With HSE06 + spin-orbit coupling, we obtain for conduction electrons in ordered Ga₀.₂₅Al₀.₇₅Sb [P4̄3m] a peak relaxation-time-normalized power factor at 300 K of 2.9 ×10¹⁰ W/(m K² s), a peak relaxation-time-normalized power factor at 600 K of 14 ×10¹⁰ W/(m K² s) and a peak relaxation-time-normalized power factor at 900 K of 36 ×10¹⁰ W/(m K² s).
Calculations on hole-type charge carriers in Ge1 In1 Te3 [R3̄] with HSE06 + spin-orbit coupling yield a (S²σ/τ)_max at T = 300 K subject to abs(S) ≥ 100 μV/K of 6.7 ×10¹⁰ W/(m K² s).